Q: What does r2SCAN+rVV10 give for CsRbHfSe3 (space group C2/c)?
A: The mean atoms-in-molecules (AIM) basin volume for Cs is 41.5 Å3, the mean atoms-in-molecules (AIM) basin volume for Rb is 29.0 Å3, the mean atoms-in-molecules (AIM) basin volume for Hf is 14.9 Å3 and the mean atoms-in-molecules (AIM) basin volume for Se is 41.9 Å3.

Task: estimate the DFT (r2SCAN) result for La2Pd2SnP (space group P-6m2).
Answer: elastic stiffness C11 147 GPa, elastic stiffness C12 94.1 GPa, elastic stiffness C13 56.7 GPa, elastic stiffness C33 106 GPa and elastic stiffness C44 33.0 GPa

Task: estimate the PET-OMAD-S (machine-learned potential) result for ReB2-type ruthenium diboride (ε_[0001] = +2%, uniaxial).
Answer: min. optical phonon freq. at Γ (imag. as negative) 180.2 cm-1

Task: estimate the rVV10 result for Ti3Se2S4 (space group C2/m) (remark: without LO-TO splitting).
Answer: maximum zone-center phonon frequency (no LO-TO splitting) 337 cm-1